Computed values

Task: estimate the r2SCAN result for Mg5Ga4Ge in P4/mmm, #123.
Answer: energy above hull (E_hull) 111 meV atom⁻¹, crystal binding energy relative to isolated atoms 2.49 eV per atom, density of states at the Fermi level 0.32 per eV per atom, bare Sommerfeld coefficient 7.4 mJ/(mol K²) and mass per unit volume 4.24 g/cc